- Li$_2$ScTiO$_4$ in Imm2, no. 44: r2SCAN+U electron mass (along a) 0.59 m_e, electron mass (along b) 0.73 m_e, electron mass (along c) 4.3 m_e
- FeCrV2O8 in C2/m: r2SCAN+U electron mass (at 8° from a) 37 m_e, electron mass (along b) 43 m_e
- C$_7$H$_4$O$_2$ClF in P$\bar{1}$, no. 2: r2SCAN+rVV10 electron mass (at 4° from b) 2.7 m_e, electron mass (at 3° from the normal to the bc plane) 5.2 m_e
- CsSnIO$_6$ in P312, no. 149: DFT-r2SCAN electron mass (in the ab plane) 0.52 m_e, electron mass (along c) 0.94 m_e